First-principles data

Task: estimate the r2SCAN+rVV10 with HSE06 band edges result for MgTiO3(0001) (ilmenite type) covered by Ta(110).
Answer: electron barrier 0.482 eV

Task: estimate the r2SCAN+rVV10 with HSE06 band edges result for the ZrW2(100) [Fd-3m]/MgSe(100) [Fm-3m] interface (remark: this method failed a lab check: a barrier's change between two metals on one substrate).
Answer: electron barrier 0.37 eV and hole barrier 2.17 eV

Task: estimate the r2SCAN+rVV10 with HSE06 band edges result for ML WS2 supported on As(01-12) (remark: this method failed a lab check: a barrier's change between two contacts, against spectra).
Answer: electron barrier 0.633 eV and hole barrier 1.433 eV

Q: What does r2SCAN+rVV10 with HSE06 band edges give for the PdAs2(100) [Pa-3]/InGaAs2(100) [P-4m2] [zincblende (110)] interface (remark: this method failed a lab check: a barrier's change between two metals on one substrate)?
A: The electron barrier is 0.20 eV and the hole barrier is 0.35 eV.